Computed values

With r2SCAN meta-GGA, we obtain for SrMgTiPt2 [I-4m2] a bulk modulus of 94 GPa.
With DFT-LDA, we obtain for ordered In₀.₅Ga₀.₅BiS [Cm] a bulk modulus of 23 GPa.